DFT results

Formula & Symmetry & Theory & Result \\
\hline
SrFe$_{2}$O$_{4}$ & P6$_{3}$22 & r2SCAN+U & unit-cell volume 213.4 Å³; number of atoms in the cell 14 \\
rhombohedral AsBrCa2 & R-3m & PET-OMAD-S (machine-learned potential) & unit-cell volume (hexagonal axes, 12 atoms) 328.2 Å³ \\